First-principles data

Sc2Se3 (#166) by r²SCAN+rVV10 => Sc-projected ⟨ω_ph⟩ 204 cm^-1, Se-projected ⟨ω_ph⟩ 142 cm^-1
NiPS4 (#2) by r²SCAN+rVV10 => Ni-projected ⟨ω_ph⟩ 216 cm^-1, P-projected ⟨ω_ph⟩ 397 cm^-1, S-projected ⟨ω_ph⟩ 246 cm^-1
TaSbO5 (#15) by r²SCAN => Ta-projected ⟨ω_ph⟩ 177 cm^-1, Sb-projected ⟨ω_ph⟩ 260 cm^-1, O-projected ⟨ω_ph⟩ 471 cm^-1
InGa2N3 (#36) by r²SCAN => In-projected ⟨ω_ph⟩ 164 cm^-1, Ga-projected ⟨ω_ph⟩ 238 cm^-1, N-projected ⟨ω_ph⟩ 566 cm^-1
PSe (#14) by r²SCAN+rVV10 => P-projected ⟨ω_ph⟩ 296 cm^-1, Se-projected ⟨ω_ph⟩ 136 cm^-1
ZnCr5Se8 (#216) by r²SCAN => Zn-projected ⟨ω_ph⟩ 139 cm^-1, Cr-projected ⟨ω_ph⟩ 208 cm^-1, Se-projected ⟨ω_ph⟩ 152 cm^-1
Mg2C3 (#12) by r²SCAN => Mg-projected ⟨ω_ph⟩ 264 cm^-1, C-projected ⟨ω_ph⟩ 660 cm^-1
AgMgF3 (#62) by r²SCAN => Ag-projected ⟨ω_ph⟩ 82 cm^-1, Mg-projected ⟨ω_ph⟩ 349 cm^-1, F-projected ⟨ω_ph⟩ 269 cm^-1
Mn3Si (#225) by r²SCAN => Mn-projected ⟨ω_ph⟩ 238 cm^-1, Si-projected ⟨ω_ph⟩ 271 cm^-1
mitrofanovite Pt3Te4 (#166) by r²SCAN+rVV10 => Pt-projected ⟨ω_ph⟩ 122 cm^-1, Te-projected ⟨ω_ph⟩ 129 cm^-1
CuPdTeO6 (#15) by r²SCAN => Cu-projected ⟨ω_ph⟩ 170 cm^-1, Pd-projected ⟨ω_ph⟩ 273 cm^-1, Te-projected ⟨ω_ph⟩ 243 cm^-1, O-projected ⟨ω_ph⟩ 476 cm^-1
CrSiAsO (#26) by r²SCAN => mean vibrational frequency 301 cm^-1, Debye temperature Θ_D based on the mean phonon frequency ⟨ω⟩ 577 K, widest gap in the phonon density of states 327 cm^-1, zero-point energy 55.9 meV atom⁻¹, isochoric specific heat capacity (298 K) 0.479 J/(g K)
monoclinic ErO(OH) by r²SCAN => Er-projected ⟨ω_ph⟩ 146 cm^-1, O-projected ⟨ω_ph⟩ 415 cm^-1, H-projected ⟨ω_ph⟩ 1591 cm^-1
SrCuCrS3 (#63) by r²SCAN => Sr-projected ⟨ω_ph⟩ 110 cm^-1, Cu-projected ⟨ω_ph⟩ 136 cm^-1, Cr-projected ⟨ω_ph⟩ 192 cm^-1, S-projected ⟨ω_ph⟩ 241 cm^-1
RuAl2 (#139) by r²SCAN => Ru-projected ⟨ω_ph⟩ 199 cm^-1, Al-projected ⟨ω_ph⟩ 314 cm^-1
D03 LaMg3 by r²SCAN => La-projected ⟨ω_ph⟩ 91 cm^-1, Mg-projected ⟨ω_ph⟩ 183 cm^-1